Computed values

r²SCAN run on B2 HfRh finished: shear modulus = 20.2 GPa, Young's modulus = 58.5 GPa, Poisson ratio = 0.45, density = 13.6 g/cm³, hydrostatic bulk modulus = 190 GPa, universal anisotropy index = 25
HSE06+D3 run on Ba2ZnSi2O7 in No. 15 finished: calculated least direct gap = 6.20 eV
r²SCAN run on lead terbium fluoride PbTbF5 in No. 156, (11-20) facet (remark: perhaps lowered by a distortion) finished: surface energy = 0.4 J/m2
r²SCAN run on AuSb2P in No. 8 finished: nearest neighbours (Au–P) = 2.52 Å, nearest neighbours (Sb–P) = 2.58 Å, nearest neighbours (Au–Sb) = 2.77 Å
r²SCAN run on WCo2Ir intermetallic in No. 63 finished: sizes of spin moments (with spin-orbit coupling, Co) = 1.25 μB
derived from AMSET without the carriers' screening of phonons (r2SCAN's bands fitted to HSE06's, with spin-orbit coupling), and from the phonons' Boltzmann equation (r2SCAN) run on Cu2S in P43212, temperature: 300 finished: peak figure of merit with holes at 600 K for the lattice scaled from 300 K = 1.67
r2SCAN with HSE06 band edges run on gallium monoarsenide, interstitial H atom (H_i), in the growth that favours it most finished: formation energy with Fermi level in mid gap = 2.16 eV
r2SCAN + SOC run on lithium platinum hydride Li5Pt2H9 in No. 140 (remark: The undoped crystal's own electrons and holes change the coefficient by 10 μV/K or more up to 10¹⁹ per cm³ at 300 K, up to 10²⁰ at 600 K and up to 10²⁰ at 900 K, and the second set's often at heavier doping and lower temperature too. Those values, of which some even have their sign reversed, hang on the gap, and on giving electrons and holes the same relaxation time. r2SCAN usually makes a gap too narrow. HSE06 gives these bands a gap of 0.78 eV) finished: undoped Seebeck coefficient (a, 300 K) = -184 μV/K, undoped Seebeck coefficient (a, 600 K) = -102 μV/K, undoped Seebeck coefficient (a, 900 K) = -89 μV/K, undoped Seebeck coefficient (c, 300 K) = -178 μV/K, undoped Seebeck coefficient (c, 600 K) = -131 μV/K, undoped Seebeck coefficient (c, 900 K) = -124 μV/K
r2SCAN+U run on K4GdNp3O12 in C2/m finished: formation energy = -2.9 eV/atom
r²SCAN run on Mg4As2O in No. 139 finished: shear modulus = 54.5 GPa, Young's modulus = 134 GPa, Poisson ratio = 0.23, density = 3.80 g/cm³, hydrostatic bulk modulus = 83.3 GPa, universal anisotropy index = 0.09
r²SCAN run on CeYO2S in No. 156 finished: volume = 18 Å³/atom
r2SCAN+U+rVV10 run on Mn2Br3F in No. 12 finished: hole mass (along b) = 0.48 m_e
r²SCAN run on Ac2O(CN2)2 in No. 15 finished: electron density of states mass = 1.8 m_e, effective density of conduction states at 300 K = 6.1e+19 per cm³, distance to the next conduction band = 0.37 eV, hole mass = 1.8 m_e, hole density of states mass = 3.6 m_e, effective density of valence states at 300 K = 1.7e+20 per cm³
r²SCAN run on U4Co3Ni intermetallic in No. 115, (1 1 3) facet finished: surface energy = 2.1 J/m2
r²SCAN run on La4Au intermetallic in No. 139 finished: resistivity times mean free path along worst axis = 31.8 ×10⁻¹⁶ Ω m², spin polarisation of current = -13 %
r2SCAN + SOC run on CuInSeS in I212121, electrons (remark: The undoped crystal's own electrons and holes change the coefficient by 10 μV/K or more up to 10¹⁸ per cm³ at 600 K and up to 10¹⁹ at 900 K, and the second set's often at heavier doping and lower temperature too. Those values hang on the gap, and on giving electrons and holes the same relaxation time. r2SCAN usually makes a gap too narrow. HSE06 gives these bands a gap of 0.97 eV) finished: Seebeck coefficient at 600 K (doping 1e+18 per cm³) = -140 μV/K, Seebeck coefficient at 600 K (doping 1e+19 per cm³) = -105 μV/K
HSE06 run on K2PdBr2Cl4 in I4/mmm finished: calculated least direct gap = 1.72 eV, calculated band gap with spin-orbit coupling = 1.48 eV
r2SCAN+rVV10 run on C12H32Br2CuO10 in No. 2 finished: calculated band gap = 1.4 eV
r²SCAN run on Cu3AsSeS3 in No. 8 finished: field gradient Vzz (As) = -2.11 ×10²¹ V/m², field gradient's asymmetry (As) = 0.29, quadrupole coupling size (As) = 15.9 MHz, highest NQR line (As) = 8.06 MHz, field gradient Vzz (Se) = 44.6 ×10²¹ V/m², field gradient's asymmetry (Se) = 0.08
r2SCAN+rVV10 run on rubidium copper zirconium chloride RbCu2ZrCl8 in No. 2 finished: electron density of states mass = 8.4 m_e, effective density of conduction states at 300 K = 6.1e+20 per cm³, distance to the next conduction band of its spin = 1.78 eV, hole mass = 23 m_e, hole density of states mass = 12 m_e, effective density of valence states at 300 K = 1.1e+21 per cm³
r²SCAN run on CrMnFeGa intermetallic in No. 119 finished: interband ε2 (0.5 eV) = 42, interband ε2 (0.75 eV) = 33, interband ε2 (1 eV) = 29, interband ε2 (1.25 eV) = 29, interband ε2 (1.5 eV) = 31, interband ε2 (2 eV) = 28
r2SCAN+rVV10 run on GaSiTe4 in No. 82 finished: interband ε2 (3 eV) = 8.0, interband ε2 (5 eV) = 12
r²SCAN run on Al0.5In1.5O3 in No. 167, random solid solution finished: volume = 12 Å³/atom
r²SCAN run on Sc4RhAl3 intermetallic in No. 123 finished: colour CIELAB (L*) = 81, colour CIELAB (a*) = -1, colour CIELAB (b*) = 7, colour CIELAB (C*) = 8
r²SCAN run on HfMnSb2 in P-3m1 finished: electrons per atom (filled shells, Hf 5d) = 3.1, band centre from the Fermi level (filled shells, Hf 5d) = -2.58 eV, electrons per atom (filled shells, Mn 3d) = 5.5, band centre from the Fermi level (filled shells, Mn 3d) = -3.47 eV, electrons per atom (filled shells, Sb 5s) = 1.6, band centre from the Fermi level (filled shells, Sb 5s) = -9.82 eV
r2SCAN+rVV10 run on yttrium indium tin chloride YInSnCl6 in No. 149 finished: mean Bader basin volume (Y) = 14.0 Å³, mean Bader basin volume (In) = 31.6 Å³, mean Bader basin volume (Sn) = 22.4 Å³, mean Bader basin volume (Cl) = 34.9 Å³
r²SCAN run on CrVS3 in P21/m finished: energy above hull = 11 meV/atom, cohesive energy = 4.53 eV/atom, density = 3.79 g/cm³
r2SCAN+U run on spinel cadmium iron oxide finished: rms displacement along one axis at 298 K (Cd) = 0.081 Å, rms displacement along one axis at 298 K (Fe) = 0.074 Å, rms displacement along one axis at 298 K (O) = 0.079 Å
r²SCAN run on Ti5GeSb2 in No. 140 finished: density = 6.57 g/cm³, energy above competing phases = -23 meV/atom, cohesive energy = 4.71 eV/atom, states at Fermi level = 0.80 per eV per atom
r²SCAN run on CuAs2O6 in No. 12 finished: bulk modulus = 156 GPa
r2SCAN with HSE06 band edges run on In6TeO12 in No. 148, Sn replacing In (SnIn), in the growth that favours it most finished: formation energy with Fermi level at valence band top (charge +1) = -2.41 eV, formation energy with Fermi level at valence band top (charge 0) = 0.45 eV
r²SCAN run on cesium indium hydride CsInH4 in No. 141 (remark: the crystal is unstable) finished: mean energy to give off all its H2 = 0.20 eV per molecule